Simulation summary

C10H11Br3N4NiO (P-1, No. 2) by r2SCAN+rVV10 => electric field gradient Vzz at Ni 5.31 ×10²¹ V/m², quadrupole asymmetry parameter for nickel 0.14, magnitude of the Ni quadrupole coupling constant 20.8 MHz, highest Ni NQR frequency 10.4 MHz, electric field gradient Vzz at O -14.7 ×10²¹ V/m², quadrupole asymmetry parameter for oxygen 0.66